Simulation summary

[DFT (r2SCAN)] SiSn (P3m1): cell volume = 272.2 Å³, number of formula units Z = 5
[r2SCAN0] B2 LaMg (Pm-3m, No. 221): cell volume (Z = 1) = 63.48 Å³
[optB86b-vdW] orthorhombic Ta3NbRu2 (Amm2, No. 38): cell volume = 197.8 Å³, number of atoms in the cell = 12
[PET-MAD-S 1.6 (machine-learned potential)] tetragonal Hf2NbGa (P4/mmm, No. 123): cell volume (4 atoms) = 76.96 Å³